NaBr11 in P-1
functional: r²SCAN+rVV10
field gradient Vzz (Na): -0.27 ×10²¹ V/m²
field gradient's asymmetry (Na): 0.37
quadrupole coupling size (Na): 0.690 MHz
highest NQR line (Na): 0.353 MHz

C8H5FeNO2S in P21/m
functional: r²SCAN+rVV10
field gradient Vzz (N): -0.58 ×10²¹ V/m²
field gradient's asymmetry (N): 0.20
quadrupole coupling size (N): 0.285 MHz
highest NQR line (N): 0.228 MHz
field gradient Vzz (Fe): 9.12 ×10²¹ V/m²
field gradient's asymmetry (Fe): 0.37

Au4BiSb in F-43m
functional: r²SCAN
field gradient Vzz (Bi): 0.00 ×10²¹ V/m²
field gradient Vzz (Sb): 0.00 ×10²¹ V/m²

Ag4Au5Al in P4/mmm
functional: r²SCAN
field gradient Vzz (Al): -0.15 ×10²¹ V/m²
field gradient's asymmetry (Al): 0.00
quadrupole coupling size (Al): 0.529 MHz
highest NQR line (Al): 0.159 MHz

Y2Ti2Co15 in R-3m
functional: r²SCAN
field gradient Vzz (Y): 3.94 ×10²¹ V/m²
field gradient's asymmetry (Y): 0.00
field gradient Vzz (Ti): 3.59 ×10²¹ V/m²
field gradient's asymmetry (Ti): 0.00
quadrupole coupling size (Ti): 21.4 MHz
highest NQR line (Ti): 4.59 MHz

Co5Al2SiB2 in P4/mbm
functional: r²SCAN
field gradient Vzz (Al): 1.49 ×10²¹ V/m²
field gradient's asymmetry (Al): 0.54
quadrupole coupling size (Al): 5.28 MHz
highest NQR line (Al): 1.51 MHz
field gradient Vzz (Si): 2.02 ×10²¹ V/m²
field gradient's asymmetry (Si): 0.00

NaCoNp2S4 in Cmcm
functional: r²SCAN
field gradient Vzz (Na): 0.38 ×10²¹ V/m²
field gradient's asymmetry (Na): 0.06
quadrupole coupling size (Na): 0.952 MHz
highest NQR line (Na): 0.476 MHz
field gradient Vzz (Co): 4.84 ×10²¹ V/m²
field gradient's asymmetry (Co): 0.01

Ta3Rh2Ir in P4/mmm
functional: r²SCAN
field gradient Vzz (Rh): 2.14 ×10²¹ V/m²
field gradient's asymmetry (Rh): 0.00

BaCeAgTe2Se in Cmcm
functional: r²SCAN+rVV10
field gradient Vzz (Ag): -1.66 ×10²¹ V/m²
field gradient's asymmetry (Ag): 0.10
field gradient Vzz (Ba): -1.32 ×10²¹ V/m²
field gradient's asymmetry (Ba): 0.73
quadrupole coupling size (Ba): 7.54 MHz
highest NQR line (Ba): 4.09 MHz

Pd3AgAu4 in I4/mmm
functional: r²SCAN
field gradient Vzz (Ag): 0.61 ×10²¹ V/m²
field gradient's asymmetry (Ag): 0.00

NaTl3Np3S8 in R-3m
functional: r²SCAN+rVV10
field gradient Vzz (Na): 0.39 ×10²¹ V/m²
field gradient's asymmetry (Na): 0.03
quadrupole coupling size (Na): 0.973 MHz
highest NQR line (Na): 0.487 MHz
field gradient Vzz (Tl): -5.73 ×10²¹ V/m²
field gradient's asymmetry (Tl): 0.30

RaSr2MgSi2O8 in P-3m1
functional: r²SCAN
field gradient Vzz (Mg): -0.035 ×10²¹ V/m²
field gradient's asymmetry (Mg): 0.00
quadrupole coupling size (Mg): 0.168 MHz
highest NQR line (Mg): 0.050 MHz
field gradient Vzz (Si): -2.60 ×10²¹ V/m²
field gradient's asymmetry (Si): 0.00

LaNbSi in I4/mmm
functional: r²SCAN
field gradient Vzz (Si): -0.10 ×10²¹ V/m²
field gradient's asymmetry (Si): 0.74

Sr3BiP in Pnma
functional: r²SCAN+rVV10
field gradient Vzz (Bi): -11.4 ×10²¹ V/m²
field gradient's asymmetry (Bi): 0.05
quadrupole coupling size (Bi): 116 MHz
highest NQR line (Bi): 19.4 MHz
field gradient Vzz (P): 1.43 ×10²¹ V/m²
field gradient's asymmetry (P): 0.95

CsCuF5 in Immm
functional: r²SCAN
field gradient Vzz (Cs): 8.88 ×10²¹ V/m²
field gradient's asymmetry (Cs): 0.19
quadrupole coupling size (Cs): 0.736 MHz
highest NQR line (Cs): 0.157 MHz
field gradient Vzz (Cu): -4.87 ×10²¹ V/m²
field gradient's asymmetry (Cu): 0.03

Ca3RhAl3Si2 in P-62m
functional: r²SCAN
field gradient Vzz (Ca): -0.40 ×10²¹ V/m²
field gradient's asymmetry (Ca): 0.87
quadrupole coupling size (Ca): 0.395 MHz
highest NQR line (Ca): 0.078 MHz
field gradient Vzz (Rh): -4.87 ×10²¹ V/m²
field gradient's asymmetry (Rh): 0.00

ScTaIr2 in Pm
functional: r²SCAN
field gradient Vzz (Sc): 2.69 ×10²¹ V/m²
field gradient's asymmetry (Sc): 0.79
quadrupole coupling size (Sc): 14.3 MHz
highest NQR line (Sc): 2.86 MHz
field gradient Vzz (Ta): -4.89 ×10²¹ V/m²

Tl3InO3 in P21/m
functional: r²SCAN+rVV10
field gradient Vzz (In): 6.07 ×10²¹ V/m²
field gradient's asymmetry (In): 0.44
quadrupole coupling size (In): 113 MHz
highest NQR line (In): 18.6 MHz

In3O3N in R-3m
functional: r²SCAN
field gradient Vzz (O): 5.32 ×10²¹ V/m²
field gradient's asymmetry (O): 0.34
quadrupole coupling size (O): 3.29 MHz
highest NQR line (O): 0.966 MHz
field gradient Vzz (N): 2.83 ×10²¹ V/m²
field gradient's asymmetry (N): 0.00

CsGdO2 in R-3m
functional: r²SCAN
field gradient Vzz (Cs): -23.5 ×10²¹ V/m²
field gradient's asymmetry (Cs): 0.00
quadrupole coupling size (Cs): 1.95 MHz
highest NQR line (Cs): 0.417 MHz
field gradient Vzz (Gd): 21.1 ×10²¹ V/m²
field gradient's asymmetry (Gd): 0.00

Li2CrUSe4 in P2/m
functional: r²SCAN
field gradient Vzz (Cr): 1.05 ×10²¹ V/m²
field gradient's asymmetry (Cr): 0.28
quadrupole coupling size (Cr): 3.82 MHz
highest NQR line (Cr): 1.93 MHz

Rb4IrO4 in C2/m
functional: r²SCAN
field gradient Vzz (O): -7.35 ×10²¹ V/m²
field gradient's asymmetry (O): 0.08
quadrupole coupling size (O): 4.55 MHz
highest NQR line (O): 1.36 MHz

YbMg2Cu9 in P63/mmc
functional: r²SCAN
field gradient Vzz (Mg): 0.10 ×10²¹ V/m²
field gradient's asymmetry (Mg): 0.00
quadrupole coupling size (Mg): 0.471 MHz
highest NQR line (Mg): 0.141 MHz

Y2ZrAlN in P4/mmm
functional: r²SCAN
field gradient Vzz (Y): -13.2 ×10²¹ V/m²
field gradient's asymmetry (Y): 0.34
field gradient Vzz (Zr): -22.6 ×10²¹ V/m²
field gradient's asymmetry (Zr): 0.00
quadrupole coupling size (Zr): 96.3 MHz
highest NQR line (Zr): 28.9 MHz